crystal	space group	case	theory	remark	result
MgSnAs<sub>2</sub>	No. 33	-	DFT-PBEsol	-	hole mass (harmonic mean over directions) 0.172 m_e; shear modulus (Hill average) 20.79 GPa; Young's modulus (Hill average) 54.87 GPa; Poisson's ratio (Hill average) 0.319; longitudinal speed of sound in a polycrystal 4.212 km/s
CsBrCl<sub>2</sub> (cesium dichlorobromide)	No. 194	+2% (0001) biaxial strain	hybrid DFT (HSE06)	doubtful	hole mass (harmonic mean over directions) 2.485 m_e
InAl2P2As	Imm2	-	DFT-PBEsol	doubtful	hole mass (harmonic mean over directions) 0.526 m_e
KPbSb	No. 186	-	DFT (LDA)	doubtful: the gap is so narrow that the bands may be inverted	hole mass (harmonic mean over directions) 0.248 m_e
Be4ZnSe5	I-4m2	-	mBJ	-	hole mass (harmonic mean over directions) 0.516 m_e
LiIn2AlCl6	Fm-3m	-	DFT (r2SCAN)	-	hole mass (harmonic mean over directions) 0.856 m_e
TeSe<sub>2</sub>	No. 5	ultrathin sheet, 3-layer	r²SCAN+D3(BJ)+SOC	-	hole mass (harmonic mean over directions) 0.358 m_e
BaSrMg2P2H2	P3m1	2 + 2 superlattice	hybrid DFT (HSE06)	-	hole mass (harmonic mean over directions) 0.654 m_e
Ga5AlP4As2	P3m1	-	MS-PBEl	-	hole mass (harmonic mean over directions) 0.226 m_e
CrGaB<sub>2</sub>O<sub>6</sub>	No. 148	-	AK13	doubtful	hole mass (harmonic mean over directions) 3.359 m_e
InBr<sub>3</sub> (indium(III) bromide)	-	ultrathin sheet	DFT (LDA)	-	hole mass (harmonic mean over directions) 0.854 m_e
In<sub>2</sub>BP<sub>3</sub>	No. 119	-	DFT (r2SCAN)	-	hole mass (harmonic mean over directions) 0.194 m_e
Cs<sub>2</sub>TiClBr<sub>5</sub>	No. 107	-	OFR2	doubtful	hole mass (harmonic mean over directions) 1.220 m_e
Be<sub>2</sub>Zn<sub>5</sub>S<sub>4</sub>Se<sub>3</sub>	No. 160	-	DFT (r2SCAN)	-	hole mass (harmonic mean over directions) 0.519 m_e
MgCd<sub>3</sub>Zn<sub>2</sub>Se<sub>6</sub>	No. 8	-	PBEsol+D3(BJ)	-	hole mass (harmonic mean over directions) 0.270 m_e
CS<sub>14</sub>	No. 166	at a pressure of 1 GPa	DFT (LDA)	-	hole mass (harmonic mean over directions) 2.647 m_e
Ga<sub>2</sub>InB<sub>2</sub>As<sub>5</sub>	No. 44	-	TASK	-	hole mass (harmonic mean over directions) 0.357 m_e
PbGe4S2Se3	R3m	-	DFT (r2SCAN)	doubtful	hole mass (harmonic mean over directions) 0.401 m_e
Ca<sub>2</sub>Ga<sub>2</sub>O<sub>5</sub>	No. 46	+2% (001) biaxial strain	DFT (r2SCAN)	doubtful	hole mass (harmonic mean over directions) 1.047 m_e
CaAl<sub>2</sub>Se<sub>3</sub>S	No. 37	-	DFT (LDA)	-	hole mass (harmonic mean over directions) 0.636 m_e
C<sub>3</sub>F<sub>5</sub>AuClN	No. 11	-	optB88-vdW	doubtful	hole mass (harmonic mean over directions) 5.904 m_e
WOBr<sub>2</sub>I<sub>2</sub>	No. 1	-	r²SCAN+rVV10	doubtful	hole mass (harmonic mean over directions) 1.254 m_e
ordered In<sub>0.2</sub>Al<sub>0.8</sub>As<sub>0.8</sub>Sb<sub>0.2</sub>	No. 119	-	DFT-PBEsol	-	hole mass (harmonic mean over directions) 0.175 m_e; shear modulus (Hill average) 33.87 GPa; Young's modulus (Hill average) 86.47 GPa; elastic constant C11 117.2 GPa; elastic constant C12 28.02 GPa
MgCd<sub>3</sub>Zn<sub>3</sub>Te<sub>7</sub>	No. 160	-	DFT-PBEsol	-	hole mass (harmonic mean over directions) 0.203 m_e; shear modulus (Hill average) 16.56 GPa; Young's modulus (Hill average) 44.06 GPa; elastic constant C11 68.01 GPa; elastic constant C12 30.78 GPa
Tl<sub>2</sub>MnSiS<sub>4</sub>	No. 121	-	HISS	-	hole mass (harmonic mean over directions) 0.697 m_e; largest spin moment on one atom 4.545 μB
Hf2ZrGeO8	Cmmm	-	DFT (r2SCAN)	-	hole mass (harmonic mean over directions) 2.021 m_e; shear modulus (Hill average) 114.9 GPa; Young's modulus (Hill average) 295.5 GPa; Poisson's ratio (Hill average) 0.286; longitudinal speed of sound in a polycrystal 7.079 km/s
monoclinic hafnium oxide	-	-	DFT (r2SCAN)	doubtful	hole mass (harmonic mean over directions) 2.546 m_e
CsBaSb	No. 194	-	vdW-DF-C09	-	hole mass (harmonic mean over directions) 0.142 m_e; shear modulus (Hill average) 17.81 GPa; Young's modulus (Hill average) 43.59 GPa; elastic constant C11 52.47 GPa; elastic constant C12 20.97 GPa; elastic constant C13 11.34 GPa
CsVOBr<sub>3</sub>Cl	No. 1	-	rVV10	doubtful: two programs disagree under rVV10	hole mass (harmonic mean over directions) 3.214 m_e
B<sub>6</sub>N<sub>2</sub>P<sub>2</sub>SbAs	No. 1	-	r²SCAN+SOC	-	hole mass (harmonic mean over directions) 0.437 m_e
AuS<sub>2</sub>Cl	No. 20	-	PBEsol+D3	-	hole mass (harmonic mean over directions) 1.593 m_e
MgCd2Zn2O5	Cm	-	DFT (r2SCAN)	-	hole mass (harmonic mean over directions) 0.546 m_e